Simulation summary

PbGe8Si3 (space group P3m1, No. 156), P = 2 GPa / GFN1-xTB (tight binding) / lowest optical-branch frequency at the BZ center (negative for an imaginary mode) 13.17 1/cm
magnesium sulfide (MgS) (space group P6_3mc, No. 186) / PBEsol / lowest optical-branch frequency at the BZ center (negative for an imaginary mode) 33.89 1/cm
ScBiS2 (space group C2/c, No. 15), uniaxial strain ∥ [010]: -1.6% / MACE-MPA-0 (machine-learned potential) / lowest optical-branch frequency at the BZ center (negative for an imaginary mode) 37.50 1/cm
AgCu3Al2 (space group P3m1) / PET-OMat-S (machine-learned potential) / lowest optical-branch frequency at the BZ center (negative for an imaginary mode) 34.21 1/cm